Simulation summary

- Hf₅Ru₄Al (P4/mmm): r²SCAN field gradient Vzz (Al) -0.14 ×10²¹ V/m², field gradient's asymmetry (Al) 0.00, quadrupole coupling size (Al) 0.501 MHz, highest NQR line (Al) 0.150 MHz
- Nb2WRh (P4/mmm): r²SCAN field gradient Vzz (Rh) -7.93 ×10²¹ V/m², field gradient's asymmetry (Rh) 0.00
- Nb₃TeBr₃Cl₄ (P3m1): r2SCAN+rVV10 field gradient Vzz (Br) 17.3 ×10²¹ V/m², field gradient's asymmetry (Br) 0.95, quadrupole coupling size (Br) 129 MHz, highest NQR line (Br) 73.5 MHz
- ordered Ga₀.₅Al₀.₅Bi (R3m): r2SCAN+rVV10 field gradient Vzz (Ga) -0.06 ×10²¹ V/m², field gradient's asymmetry (Ga) 0.00, quadrupole coupling size (Ga) 0.245 MHz, highest NQR line (Ga) 0.123 MHz, field gradient Vzz (Al) 0.05 ×10²¹ V/m², field gradient's asymmetry (Al) 0.00
- Ta₂VPt (P4₂/mmc): r²SCAN field gradient Vzz (Ta) 13.2 ×10²¹ V/m², field gradient's asymmetry (Ta) 0.86, quadrupole coupling size (Ta) 1013 MHz, highest NQR line (Ta) 200 MHz, field gradient's asymmetry (V) 0.00
- La3Ru2Al3 (C2/m): r²SCAN field gradient Vzz (Ru) 19.2 ×10²¹ V/m², field gradient's asymmetry (Ru) 0.70, quadrupole coupling size (Ru) 213 MHz, highest NQR line (Ru) 59.3 MHz
- La2Mg5 (Ibam): r²SCAN field gradient Vzz (La) -4.62 ×10²¹ V/m², field gradient's asymmetry (La) 0.50, quadrupole coupling size (La) 23.0 MHz, highest NQR line (La) 4.81 MHz
- ReSi₂O₃(PO₄)₃ (P1̄): r²SCAN field gradient Vzz (Re) -13.9 ×10²¹ V/m², field gradient's asymmetry (Re) 0.85, quadrupole coupling size (Re) 652 MHz, highest NQR line (Re) 177 MHz
- Ho₄O₄(BO₃)Cl (P2₁/c): r²SCAN field gradient Vzz (B) 2.80 ×10²¹ V/m², field gradient's asymmetry (B) 0.06, quadrupole coupling size (B) 2.75 MHz, highest NQR line (B) 1.38 MHz, field gradient Vzz (Cl) 3.42 ×10²¹ V/m², field gradient's asymmetry (Cl) 0.31
- Sr₂NiRh₄Sn₃ (P4̄m2): r²SCAN field gradient Vzz (Sr) 0.70 ×10²¹ V/m², field gradient's asymmetry (Sr) 0.94, quadrupole coupling size (Sr) 5.14 MHz, highest NQR line (Sr) 0.792 MHz, field gradient Vzz (Ni) 1.07 ×10²¹ V/m², field gradient's asymmetry (Ni) 0.00
- ZrTa₃B₄ (Pmm2): r²SCAN field gradient Vzz (Zr) -2.57 ×10²¹ V/m², field gradient's asymmetry (Zr) 0.61, quadrupole coupling size (Zr) 11.0 MHz, highest NQR line (Zr) 3.09 MHz
- Y₃In₃PaSe₈ (R3̄m): r2SCAN+rVV10 field gradient Vzz (Y) 1.10 ×10²¹ V/m², field gradient's asymmetry (Y) 0.03, field gradient Vzz (In) -2.12 ×10²¹ V/m², field gradient's asymmetry (In) 0.09, quadrupole coupling size (In) 39.6 MHz, highest NQR line (In) 6.60 MHz
- Sc2MgHfRh4 (R-3m): r²SCAN field gradient Vzz (Sc) 0.18 ×10²¹ V/m², field gradient's asymmetry (Sc) 0.00, quadrupole coupling size (Sc) 0.952 MHz, highest NQR line (Sc) 0.204 MHz, field gradient Vzz (Mg) 0.07 ×10²¹ V/m², field gradient's asymmetry (Mg) 0.00
- LaMnSb₂ (P4/nmm): r2SCAN+rVV10 field gradient Vzz (La) -2.86 ×10²¹ V/m², field gradient's asymmetry (La) 0.00, quadrupole coupling size (La) 14.2 MHz, highest NQR line (La) 3.05 MHz, field gradient Vzz (Mn) -1.18 ×10²¹ V/m², field gradient's asymmetry (Mn) 0.00
- SrAgTaS4 (P21/m): r2SCAN+rVV10 field gradient Vzz (Ta) -16.4 ×10²¹ V/m², field gradient's asymmetry (Ta) 0.36, quadrupole coupling size (Ta) 1257 MHz, highest NQR line (Ta) 266 MHz
- Pt3ZnB (R-3m): r²SCAN field gradient Vzz (Zn) 4.77 ×10²¹ V/m², field gradient's asymmetry (Zn) 0.00, quadrupole coupling size (Zn) 14.1 MHz, highest NQR line (Zn) 4.22 MHz, field gradient's asymmetry (B) 0.00
- Y₄Ni₃FeO₁₂ (P1̄): r2SCAN+U field gradient Vzz (Fe) 2.70 ×10²¹ V/m², field gradient's asymmetry (Fe) 0.55
- Ba₆RhN₂Br₃ (C2/m): r2SCAN+rVV10 field gradient Vzz (Rh) -2.22 ×10²¹ V/m², field gradient's asymmetry (Rh) 0.01, field gradient Vzz (N) 0.94 ×10²¹ V/m², field gradient's asymmetry (N) 0.02, quadrupole coupling size (N) 0.465 MHz, highest NQR line (N) 0.351 MHz
- CsPa₂S₅ (Immm): r2SCAN+rVV10 field gradient Vzz (Cs) -8.88 ×10²¹ V/m², field gradient's asymmetry (Cs) 0.58, quadrupole coupling size (Cs) 0.736 MHz, highest NQR line (Cs) 0.152 MHz
- Li₂ReO₃ (R3̄c): r²SCAN field gradient Vzz (Li) 0.059 ×10²¹ V/m², field gradient's asymmetry (Li) 0.00, quadrupole coupling size (Li) 0.057 MHz, highest NQR line (Li) 0.029 MHz, field gradient Vzz (Re) -7.53 ×10²¹ V/m², field gradient's asymmetry (Re) 0.00
- Ba₉Ge₄O (I4/m): r²SCAN field gradient Vzz (Ge) -2.82 ×10²¹ V/m², field gradient's asymmetry (Ge) 0.58, quadrupole coupling size (Ge) 13.4 MHz, highest NQR line (Ge) 2.17 MHz, field gradient Vzz (O) 0.036 ×10²¹ V/m², field gradient's asymmetry (O) 0.00
- Cs₂TlZn₂F₇ (I4/mmm): r²SCAN field gradient Vzz (Cs) 2.86 ×10²¹ V/m², field gradient's asymmetry (Cs) 0.00, quadrupole coupling size (Cs) 0.237 MHz, highest NQR line (Cs) 0.051 MHz, field gradient Vzz (Tl) -0.50 ×10²¹ V/m², field gradient's asymmetry (Tl) 0.00
- Ag₅Mn₂Cl₁₂ (C2/m): r2SCAN+U field gradient Vzz (Mn) 2.75 ×10²¹ V/m², field gradient's asymmetry (Mn) 0.06, quadrupole coupling size (Mn) 22.0 MHz, highest NQR line (Mn) 6.59 MHz
- Pd₆Cu₃Sn (P2₁/m): r²SCAN field gradient Vzz (Sn) 4.23 ×10²¹ V/m², field gradient's asymmetry (Sn) 0.96
- Cs₂RbZnF₆ (Fm3̄m): r²SCAN field gradient Vzz (Cs) 0.00 ×10²¹ V/m², field gradient Vzz (Rb) 0.00 ×10²¹ V/m², field gradient Vzz (Zn) 0.00 ×10²¹ V/m², field gradient Vzz (F) 11.8 ×10²¹ V/m², field gradient's asymmetry (F) 0.00
- Sr₂Au₃ZnGe₄ (P4̄m2): r²SCAN field gradient Vzz (Sr) 2.75 ×10²¹ V/m², field gradient's asymmetry (Sr) 0.20, quadrupole coupling size (Sr) 20.3 MHz, highest NQR line (Sr) 3.37 MHz, field gradient Vzz (Zn) -2.68 ×10²¹ V/m², field gradient's asymmetry (Zn) 0.00
- MoCrCoIr (Pmmm): r²SCAN field gradient Vzz (Cr) -0.98 ×10²¹ V/m², field gradient's asymmetry (Cr) 0.28
- lead magnoniobate (Cm): r²SCAN field gradient Vzz (Mg) -1.08 ×10²¹ V/m², field gradient's asymmetry (Mg) 0.29, quadrupole coupling size (Mg) 5.20 MHz, highest NQR line (Mg) 1.54 MHz, field gradient Vzz (Nb) 9.56 ×10²¹ V/m², field gradient's asymmetry (Nb) 0.21
- Na₂Sr₃Br₈ (C2/m): r2SCAN+rVV10 field gradient Vzz (Na) 0.39 ×10²¹ V/m², field gradient's asymmetry (Na) 0.47, quadrupole coupling size (Na) 0.990 MHz, highest NQR line (Na) 0.513 MHz
- Zr₂TiIr₂ (Immm): r²SCAN field gradient Vzz (Zr) 2.80 ×10²¹ V/m², field gradient's asymmetry (Zr) 0.46, quadrupole coupling size (Zr) 11.9 MHz, highest NQR line (Zr) 3.45 MHz, field gradient Vzz (Ti) 8.68 ×10²¹ V/m², field gradient's asymmetry (Ti) 0.61
- Sr₂CaPdPt₈ (R3̄m): r²SCAN field gradient Vzz (Ca) 3.55 ×10²¹ V/m², field gradient's asymmetry (Ca) 0.00
- CaCoZnGa₂ (P4/mmm): r²SCAN field gradient Vzz (Ca) 0.20 ×10²¹ V/m², field gradient's asymmetry (Ca) 0.00, quadrupole coupling size (Ca) 0.194 MHz, highest NQR line (Ca) 0.042 MHz, field gradient Vzz (Co) -1.65 ×10²¹ V/m², field gradient's asymmetry (Co) 0.00